First-principles data

r2SCAN gives a neutral Ca vacancy defect in CrCaF6 (space group R-3, No. 148) (32-atom supercell) a theoretical gap between filled and empty levels of 0.019 eV.

r2SCAN predicts that Zn3InAlO6 (space group R3m) (at 300 K) has a median free path (heat carriers) of 130 nm, a median speed (heat carriers) of 3.0 km/s and a median lifetime (heat carriers) of 43 ps.

r2SCAN+rVV10 predicts that C18H12CrF6 (space group P-1, No. 2) has a field gradient Vzz (Cr) of -3.68 ×10²¹ V/m², a field gradient's asymmetry (Cr) of 0.11, a quadrupole coupling size (Cr) of 13.3 MHz and a highest NQR line (Cr) of 6.68 MHz.

r2SCAN predicts that MgVO(AsO4) (space group P212121) has a mean Bader charge (Mg) of 1.77 e, a mean Bader charge (V) of 1.94 e, a mean Bader charge (As) of 2.84 e and a mean Bader charge (O) of -1.31 e.